DFT results

Compound  Symmetry  Theory  Remark  Result
Co2VGe2  I4/mmm  HSE06  doubtful: the cells may be in different spin or electronic states, so their differences needn't come from the stated change  volume of the unit cell (10 atoms) 139.5 Å³; volume per atom 13.95 Å³
CaBiIn2Te4  P2/m  r2SCAN+rVV10  -  volume of the unit cell (Z = 1) 255.4 Å³
Ba2AgCd4Al3  P-4m2  optPBE-vdW  -  volume of the unit cell (Z = 1) 269.0 Å³; volume per atom 26.90 Å³
Ho2AgIn3  P3m1  r2SCAN  -  volume of the unit cell 146.2 Å³; number of atoms in the cell 6
ZnGaON  P3m1  r2SCAN  -  volume of the unit cell (Z = 1) 46.24 Å³; volume per atom 11.56 Å³
CoNiAs  P-62m  r2SCAN  -  volume of the unit cell (9 atoms) 106.8 Å³; volume per atom 11.87 Å³
Re3Fe3Ni2  Amm2  MACE-MPA-0 (machine-learned potential)  -  volume of the unit cell 201.6 Å³; number of formula units Z 2
Co3GaAl3  R-3m  r2SCAN  -  volume of the unit cell (hexagonal axes) 268.0 Å³; number of atoms in the cell 21
TiCoGa2  Cmcm  r2SCAN  -  volume of the unit cell (16 atoms) 223.2 Å³
MgGaGe  P4/nmm  r2SCAN  -  volume of the unit cell 114.2 Å³; number of atoms in the cell 6
Fe3GaSi2  P6/mmm  r2SCAN  -  volume of the unit cell 80.94 Å³; number of formula units Z 1
Ba4Pt2ZnCuSb4  Imm2  r2SCAN  -  volume of the unit cell 722.0 Å³; number of atoms in the cell 24; volume per atom 30.08 Å³